Compound & Symmetry & System & Theory & Remark & Result \\
\hline
AgBGeO4 & I-4 & - & GGA-PBEsol & - & min. optical phonon freq. at Γ (imag. as negative) 97.04 cm^-1; one-third of the trace of the high-frequency dielectric tensor 3.697; polarization-averaged long-wavelength refractive index 1.923; optical anisotropy Δn (ne − no) -0.042 \\
HfCr2N & P4/nmm & on the lattice of HfV2N & MACE-MPA-0 (machine-learned potential) & - & min. optical phonon freq. at Γ (imag. as negative) 88.59 cm^-1 \\
D019 Fe3Ga & P63/mmc & - & PET-OMat-S (machine-learned potential) & - & min. optical phonon freq. at Γ (imag. as negative) 129.4 cm^-1 \\
tetragonal Al3Ru2 & I4/mmm & +2.25% shear strain between [100] and [001] & PET-MAD-S 1.6 (machine-learned potential) & - & min. optical phonon freq. at Γ (imag. as negative) 148.6 cm^-1 \\
cubic Y2ZnO4 & Fd-3m & - & MACE-MPA-0 (machine-learned potential) & - & min. optical phonon freq. at Γ (imag. as negative) 58.67 cm^-1 \\
tetragonal Zn4Ag5 & I4/mmm & - & PET-OMat-S (machine-learned potential) & - & min. optical phonon freq. at Γ (imag. as negative) 30.55 cm^-1 \\
cubic Cr3Ge & Pm-3n & -4.5% biaxial strain in the (111) plane, other dimensions held & HSE & - & min. optical phonon freq. at Γ (imag. as negative) 184.5 cm^-1 \\
tetragonal Al3Fe2Mn & P4/mmm & - & r²SCAN & doubtful: it relaxed to a cell whose proportions differ from the given one's by over 8% & min. optical phonon freq. at Γ (imag. as negative) 130.4 cm^-1 \\
orthorhombic VWO4 & Pmn2_1 & - & SevenNet-0 (machine-learned potential) & doubtful: it relaxed to a cell whose proportions differ from the given one's by over 8% & min. optical phonon freq. at Γ (imag. as negative) 63.91 cm^-1 \\
monoclinic BiRb2SbO4 & C2 & -3% uniaxial strain along [100] & GGA-PBEsol & - & min. optical phonon freq. at Γ (imag. as negative) 53.13 cm^-1; one-third of the trace of the high-frequency dielectric tensor 3.938; polarization-averaged long-wavelength refractive index 1.984 \\
tetragonal CaPb2SbBr2Cl & P4/mmm & - & PET-OMAD-S (machine-learned potential) & - & min. optical phonon freq. at Γ (imag. as negative) 19.79 cm^-1 \\
rhombohedral Sn4CuPd2 & R-3m & +0.8% biaxial strain in the (10-10) plane & r²SCAN & - & min. optical phonon freq. at Γ (imag. as negative) 49.78 cm^-1 \\
rhombohedral Zn2Mg2S3Te & R3m & - & HSE & - & min. optical phonon freq. at Γ (imag. as negative) 35.10 cm^-1 \\
tetragonal K5BrI4 & I4/mmm & - & r²SCAN & - & min. optical phonon freq. at Γ (imag. as negative) 19.93 cm^-1; one-third of the trace of the high-frequency dielectric tensor 2.671; polarization-averaged long-wavelength refractive index 1.634; optical anisotropy Δn (ne − no) -0.002 \\
omega-Ta & - & - & BLYP & - & min. optical phonon freq. at Γ (imag. as negative) -100.2 cm^-1 \\
orthorhombic ZnSr3O4 & Cmmm & - & GGA-PBEsol & - & min. optical phonon freq. at Γ (imag. as negative) -86.52 cm^-1; one-third of the trace of the high-frequency dielectric tensor 4.452; polarization-averaged long-wavelength refractive index 2.110 \\
cubic Rh7Co & Fm-3m & - & HSE & not the ground state & min. optical phonon freq. at Γ (imag. as negative) 122.5 cm^-1 \\
cubic Mg4SSe3 & Pm-3m & at 12 GPa & GGA-PBEsol & - & min. optical phonon freq. at Γ (imag. as negative) 75.05 cm^-1; mean phonon thermal conductivity κph at a temperature of 300 K 24.67 W/m-K; average lattice thermal conductivity of the isotopically pure crystal at 300 K 26.09 W/m-K \\
monoclinic Hf2IClBr4 & Pm & - & r2SCAN+D3(BJ) & - & min. optical phonon freq. at Γ (imag. as negative) 41.93 cm^-1 \\
hexagonal RuNbZrN3 & P6_322 & - & MACE-MPA-0 (machine-learned potential) & - & min. optical phonon freq. at Γ (imag. as negative) 71.98 cm^-1 \\
hexagonal AlB2N3 & P6_3mc & - & GGA-PBEsol & - & min. optical phonon freq. at Γ (imag. as negative) 119.9 cm^-1; mean phonon thermal conductivity κph at a temperature of 300 K 102.5 W/m-K; lattice thermal conductivity perpendicular to the c axis at 300 K 121.5 W/m-K; lattice thermal conductivity κL along c at 300 K 64.42 W/m-K; average lattice thermal conductivity of the isotopically pure crystal at 300 K 108.5 W/m-K \\
AuGeP & R3m & - & PET-OMAD-S (machine-learned potential) & - & min. optical phonon freq. at Γ (imag. as negative) 76.45 cm^-1 \\
orthorhombic PbTi8Ge3 & Imm2 & - & PET-MAD-S 1.6 (machine-learned potential) & - & min. optical phonon freq. at Γ (imag. as negative) 80.24 cm^-1 \\
rhombohedral CuBiO2 & R-3m & - & MACE-MPA-0 (machine-learned potential) & - & min. optical phonon freq. at Γ (imag. as negative) 71.39 cm^-1 \\
monoclinic Ga3In3SSe5 & Cm & +1% biaxial strain in the (001) plane & r2SCAN+D3(BJ) & - & min. optical phonon freq. at Γ (imag. as negative) 46.60 cm^-1 \\
tetragonal Zn3Zr2Ti & P4/mmm & - & HISS & - & min. optical phonon freq. at Γ (imag. as negative) 107.0 cm^-1 \\
ZrGeO4 & Cmmm & +1.5% biaxial strain in the (001) plane & GGA-PBEsol & - & min. optical phonon freq. at Γ (imag. as negative) 140.4 cm^-1; mean phonon thermal conductivity κph at a temperature of 300 K 14.50 W/m-K; average lattice thermal conductivity of the isotopically pure crystal at 300 K 14.69 W/m-K \\
tetragonal AlBa4 & I4/m & - & PET-OMAD-S (machine-learned potential) & - & min. optical phonon freq. at Γ (imag. as negative) 48.39 cm^-1 \\
monoclinic Sn2Pb3MgTe6 & C2/m & - & GGA-PBEsol & - & min. optical phonon freq. at Γ (imag. as negative) 28.81 cm^-1 \\
tetragonal Rb4SSe & P4/mmm & +1% biaxial strain in the (001) plane & PET-MAD-S 1.6+D3(BJ) (machine-learned potential) & - & min. optical phonon freq. at Γ (imag. as negative) 52.49 cm^-1 \\
orthorhombic Mg2GeO4 & Imma & -1% uniaxial strain along [001] & HSE & - & min. optical phonon freq. at Γ (imag. as negative) 160.8 cm^-1 \\
tetragonal HfScP2 & P4/mmm & - & GGA-PBEsol & - & min. optical phonon freq. at Γ (imag. as negative) 122.6 cm^-1 \\